First-principles data

Calculations on Cs2RbBi3Te2SSe3 in P1 with PET-OMat-S (machine-learned potential) yield a volume of the unit cell of 434.6 Å³, a number of formula units Z of 1 and a volume per atom of 36.21 Å³.
With PBEsol, we obtain for Co$_4$NiSi$_5$ (cobalt nickel silicide) in P4/m a volume of the unit cell (Z = 1) of 105.3 Å³.
With r2SCAN+rVV10, we obtain for gamma-vanadium dihydride a volume of the unit cell of 72.96 Å³ and a number of formula units Z of 4.
Calculations on Cd$_6$MnTe$_7$ (cadmium manganese telluride) in R3m with MACE-MPA-0 (machine-learned potential) yield a volume of the unit cell (hexagonal axes) of 1524 Å³ and a number of formula units Z of 3.
Calculations on cadmium metal in P6/mmm with PBE+D3 yield a volume of the unit cell of 66.92 Å³ and a number of atoms in the cell of 3.
Calculations on CuGaF$_6$ (copper gallium fluoride) in R$\bar{3}$ with r²SCAN yield a volume of the unit cell (hexagonal axes, Z = 3) of 266.6 Å³.
With MS2, we obtain for B1 hafnium monocarbide a volume of the unit cell of 98.48 Å³, a number of atoms in the cell of 8 and a volume per atom of 12.31 Å³.
With PBEsol, we obtain for Lu$_4$Pt$_2$CoNiSb$_4$ in R3m a volume of the unit cell (hexagonal axes) of 755.2 Å³, a number of formula units Z of 3 and a volume per atom of 20.98 Å³.
Calculations on Sr$_2$GePtO$_6$ in Fm$\bar{3}$m with PBEsol yield a volume of the unit cell (Z = 4) of 470.4 Å³.
With rVV10, we obtain for bismuth telluride chloride in P6$_3$mc a volume of the unit cell of 201.6 Å³, a number of atoms in the cell of 6 and a volume per atom of 33.60 Å³.
With BLYP, we obtain for intermetallic RuPtAgAl$_3$ in Amm2 a volume of the unit cell of 192.5 Å³, a number of atoms in the cell of 12 and a volume per atom of 16.04 Å³.
Calculations on intermetallic Na$_3$Pd in I4/mmm with r²SCAN yield a volume of the unit cell (8 atoms) of 182.4 Å³.
With r²SCAN, we obtain for intermetallic ZnIn$_4$Ga$_3$ in C2/m a volume of the unit cell (Z = 2) of 353.1 Å³.
With PBEsol, we obtain for SrYO$_4$ (strontium yttrium oxide) in C2/m a volume of the unit cell of 344.3 Å³ and a number of formula units Z of 4.
Calculations on HfTi$_2$N$_3$ (hafnium titanium nitride) in Pnma with r²SCAN yield a volume of the unit cell of 247.2 Å³ and a number of formula units Z of 4.
With r²SCAN, we obtain for intermetallic Ta$_2$WRh in P4/mmm a volume of the unit cell of 65.32 Å³ and a number of formula units Z of 1.
With r2SCAN+rVV10, we obtain for intermetallic Pd$_2$CuAg in P4/mmm a volume of the unit cell (8 atoms) of 115.3 Å³.
Calculations on Rb$_2$LiYH$_6$ (rubidium lithium yttrium hydride) in Fm$\bar{3}$m with r²SCAN yield a volume of the unit cell (40 atoms) of 667.6 Å³ and a volume per atom of 16.69 Å³.
Calculations on BaSrTiS$_4$ (barium strontium titanium sulfide) in P2$_1$/m with PBEsol yield a volume of the unit cell (14 atoms) of 363.6 Å³ and a volume per atom of 25.97 Å³.
With r²SCAN, we obtain for potassium cyanide in Imm2 a volume of the unit cell (Z = 2) of 135.8 Å³ and a volume per atom of 22.63 Å³.
Calculations on AlIrO$_3$ (aluminum iridium oxide) in P6$_3$/mmc with r²SCAN yield a volume of the unit cell (Z = 2) of 99.50 Å³.
With PBEsol, we obtain for KLi$_2$As (potassium lithium arsenide) in R3m a volume of the unit cell (hexagonal axes, Z = 3) of 300.0 Å³.
Calculations on La$_4$N$_2$O$_3$ in C2/m with HSE06 yield a volume of the unit cell (18 atoms) of 346.4 Å³ and a volume per atom of 19.24 Å³.
With r2SCAN+rVV10, we obtain for ThSiI in P$\bar{3}$m1 a volume of the unit cell of 177.1 Å³ and a number of atoms in the cell of 6.